First-principles data

[r2SCAN meta-GGA] ScMg₂Zr₂ intermetallic (space group #139): energy above hull = 59 meV/atom, cohesive energy = 3.75 eV/atom, states at Fermi level = 0.93 per eV per atom, unenhanced Sommerfeld coefficient = 10.95 mJ/(mol K²), density = 4.02 g/cm³
[r2SCAN meta-GGA] NiAl with Zn on 1 of 10 Ni sites: volume change on forming from the elements = -10.72 %, heat of formation = -0.6057 eV/atom, energy above competing phases = 0.0313 eV/atom
[PBEsol+DMFT] CaZrCo₂ intermetallic (space group #123): electronic heat capacity coefficient γ = 13.472 mJ/(mol K²)
[r2SCAN meta-GGA] gallium aluminum phosphide (GaAl₂P₃) (space group #9): isochoric heat capacity (50 K) = 19.2 J/(mol K), isochoric heat capacity (100 K) = 54.0 J/(mol K), isochoric heat capacity (200 K) = 103.8 J/(mol K), isochoric heat capacity (298 K) = 124.8 J/(mol K), isochoric heat capacity (600 K) = 142.8 J/(mol K), isochoric heat capacity (1000 K) = 147.0 J/(mol K)
[r2SCAN meta-GGA] Pd₁₅Zn₄Bi intermetallic (space group #123): energy above hull = 46 meV/atom, cohesive energy = 3.79 eV/atom, states at Fermi level = 0.85 per eV per atom, unenhanced Sommerfeld coefficient = 40.0 mJ/(mol K²), density = 11.39 g/cm³, formation energy with spin-orbit coupling = -0.290 eV/atom
[PBEsol+DMFT] YRuIn5 (space group P4/mmm): electronic heat capacity coefficient γ = 6.615 mJ/(mol K²)
[r2SCAN meta-GGA] zirconium antimonide (Zr₂Sb) (space group #139): energy above hull = 0.0 meV/atom, cohesive energy = 5.39 eV/atom, states at Fermi level = 0.64 per eV per atom, unenhanced Sommerfeld coefficient = 4.50 mJ/(mol K²), density = 7.42 g/cm³, formation energy with spin-orbit coupling = -0.744 eV/atom
[r²SCAN+rVV10] zirconium vanadium telluride (ZrVTe₄) (space group #10): energy above hull = 74 meV/atom, cohesive energy = 4.22 eV/atom, states at Fermi level = 0.36 per eV per atom, unenhanced Sommerfeld coefficient = 5.04 mJ/(mol K²), density = 6.41 g/cm³, formation energy with spin-orbit coupling = -0.729 eV/atom